Calculations on a neutral Sr vacancy in Al2Sr3Ge4 [No. 12] (under Sr-rich conditions, 4i site with fractional coordinates 0.4, 0, 0.31) with r2SCAN meta-GGA yield a formation enthalpy of 2.4 eV.

Calculations on NaCuI2Br6 [P-1] with r2SCAN+rVV10 yield a hole effective mass along a direction 5° from [110] of 0.87 m₀, an effective mass of holes at 15° to the ab-plane normal of 1.8 m₀ and a hole effective mass along a direction 16° from [1−10] of 7.1 m₀.